First-principles data

r2SCAN meta-GGA predicts that YRh (Cmcm) has a volume of the conventional unit cell of 168.4 Å³ and a number of formula units Z of 4.
r2SCAN+rVV10 gives InAlSnO5 (Cc) a cell volume of 346.9 Å³, a number of atoms in the cell of 32 and a volume per atom of 10.84 Å³.
r2SCAN+U predicts that MgMnSi4O10 (P4/ncc) has a cell volume of 784.0 Å³, a number of formula units Z of 4 and a volume per atom of 12.25 Å³.
LAK predicts that Cd4SeO3 (P-43m) has a unit cell volume (Z = 1) of 158.5 Å³.